Calculated properties

SmTbO₂Br₂ (P4mm, no. 99); r2SCAN+rVV10 (remark: 4f levels left out); energy above hull: 3 meV/atom; density: 6.82 g/cm³
YPtZn3 (Cmcm); r2SCAN meta-GGA; wavelength (dip in reflectance): 400 nm; reflectance (dip in reflectance): 40 %